Calculated properties

Formula & Symmetry & experiment & Functional & Result \\
\hline
Cr5Ge3 & I4/mcm & - & r2SCAN meta-GGA & orientation-averaged linear CTE (100 K) 12.3 ppm/°C; orientation-averaged linear CTE (200 K) 16.9 ppm/°C; orientation-averaged linear CTE (300 K) 18.1 ppm/°C; orientation-averaged linear CTE (400 K) 18.5 ppm/°C; orientation-averaged linear CTE (500 K) 18.7 ppm/°C; orientation-averaged linear CTE (700 K) 18.8 ppm/°C \\
LiCu3MnS4 & P-43m & - & r2SCAN meta-GGA & magnetization 0.22 T; spin polarization ratio at the Fermi level 100 % \\
orthorhombic ordered Hg$_{0.2}$Zn$_{0.8}$Te$_{0.2}$Se$_{0.8}$ & Imm2, #44 & - & r2SCAN+rVV10 & heat of formation -0.65 eV/atom \\
orthorhombic ordered Sc$_{0.5}$Ga$_{0.5}$N & Pna2$_1$, #33 & - & a photodiode's simulation (drift-diffusion, with HSE06's gap and AMSET on r2SCAN's bands) & photodiode cut-off frequency 3.34 GHz; efficiency-bandwidth product 3.34 GHz; photodiode saturation current density 328.2 A/cm²; QE at 248 nm 100 % \\
monoclinic Ba$_2$FeO$_4$ & P2$_1$/c, #14 & - & r2SCAN+U & shortest Fe–O distance 1.78 Å; shortest Ba–O distance 2.63 Å \\
rhombohedral Au$_6$Ga & R$\bar{3}$, #148 & - & r2SCAN meta-GGA & DOS at E$_F$ with SOC 0.30 per eV per atom \\
orthorhombic YPd$_7$Zn$_5$ & Imm2, #44 & - & r2SCAN meta-GGA & Drude plasma frequency 4.02 eV; root-mean-square Fermi velocity 5.57 ×10⁵ m/s; ρ$_0$ × λ 18.5 ×10⁻¹⁶ Ω m²; lowest Drude plasma frequency 3.92 eV; largest intraband plasma frequency 4.15 eV; ρλ along the most favorable axis 17.7 ×10⁻¹⁶ Ω m² \\
tetragonal Li$_2$RhF$_6$ & P4$_2$/mnm, #136 & - & r2SCAN meta-GGA & m$_e$* 12.00 m_0 \\
triclinic MgFe$_4$(PO$_4$)$_4$ & P1, #1 & - & r2SCAN+U & net spin moment 0.00 μ_B/atom \\
monoclinic CsFe$_4$HC$_{13}$O$_{13}$ & Cc, #9 & - & r2SCAN+rVV10 & elastic stiffness constant C$_{44}$ 6.0 GPa; elastic stiffness constant C$_{55}$ 9.8 GPa; elastic stiffness constant C$_{66}$ 1.9 GPa; elastic stiffness constant C$_{15}$ 0.2 GPa; elastic stiffness constant C$_{25}$ -0.6 GPa; elastic stiffness constant C$_{35}$ 1.2 GPa \\
orthorhombic NiBi & Cmcm, #63 & NiBi (P63/mmc): formation enthalpy -1.85 kcal/mol (298 K) & r2SCAN meta-GGA & heat of formation 0.14 eV/atom \\
cubic CeOs$_4$P$_{12}$ & Im$\bar{3}$, #204 & bulk modulus 150 GPa (filled skutterudite, LaFe4P12 type, x-ray diffraction) & r2SCAN meta-GGA & bulk elastic modulus 189 GPa \\